DFT results

We ran LDA on NaLi$_{2}$Bi (No. 225) (fixed NaLi$_{2}$Sb cell) and found that its hole mass (harmonic mean over directions) is 0.154 m_e. We ran r²SCAN on YScIn$_{2}$N$_{4}$ (No. 99) and found that its hole mass (harmonic mean over directions) is 0.741 m_e. We ran RPBE on InGaAlN$_{3}$ (No. 156) (remark: doubtful) and found that its hole mass (harmonic mean over directions) is 0.421 m_e. We ran r²SCAN on B2NP (P3m1) and found that its hole mass (harmonic mean over directions) is 0.310 m_e. In the lab, unstrained TiO2 (anatase, I41/amd) shows a hole mass of 0.8 m_e. When TiO$_{2}$(B) (No. 12) ((001) plane strained biaxially by +0.8%) is calculated with AM05 (remark: doubtful), the hole mass (harmonic mean over directions) is 3.793 m_e. We ran LDA+SOC on cubic perovskite CsCdF3 (Pm-3m) (remark: doubtful) and found that its hole mass (harmonic mean over directions) is 0.974 m_e. We ran r²SCAN on SnSiO4 (I-4) (-1.2% uniaxial strain along [001]) (remark: doubtful) and found that its hole mass (harmonic mean over directions) is 4.530 m_e. We ran WC on w-BN (+0.75% shear deformation between [11$\bar{2}$0] and [0001]) and found that its hole mass (harmonic mean over directions) is 0.706 m_e. When α-Li$_{3}$Sb is calculated with PBEsol, the hole mass (harmonic mean over directions) is 0.439 m_e, the shear modulus (Hill average) is 25.06 GPa, the Young's modulus (Hill average) is 58.74 GPa, the elastic constant C11 is 76.97 GPa and the elastic constant C12 is 16.13 GPa. We ran r²SCAN on BaSb$_{2}$O$_{6}$ (No. 162) (remark: doubtful) and found that its hole mass (harmonic mean over directions) is 2.427 m_e. When W2SeTe3 (P-6m2) (P3m1 order with 0% unlike pairs) is calculated with r²SCAN (remark: doubtful: the gap is so narrow that the bands may be inverted), the hole mass (harmonic mean over directions) is 0.605 m_e. In the lab, C (diamond, Fd-3m) shows a hole mass of 1.1 m_e (single crystal, 1e+16 carriers per cm³, 300 K, type IIb, p-type, optical). When diamond (C) (under biaxial strain of +1.6% in the (001) plane, other dimensions fixed) is calculated with PBE, the hole mass (harmonic mean over directions) is 0.338 m_e, the energy relative to the unstrained cell is 10.35 meV/atom and the mean in-plane stress, positive in tension is 17.59 GPa. When B3 BeS is calculated with PBE, the hole mass (harmonic mean over directions) is 0.455 m_e. We ran LDA on SnSSe (No. 8) ((001) plane strained biaxially by -1%) and found that its hole mass (harmonic mean over directions) is 0.413 m_e. We ran PBE on rock-salt CaS (Fm-3m) (-1.5% biaxial strain in the (001) plane) and found that its hole mass (harmonic mean over directions) is 0.494 m_e, its energy relative to the unstrained cell is 4.780 meV/atom and its mean in-plane stress, positive in tension is -2.271 GPa. We ran TPSS on CuAsF$_{4}$ (No. 166) (fixed CuSbF$_{4}$ cell) (remark: doubtful) and found that its hole mass (harmonic mean over directions) is 6.804 m_e.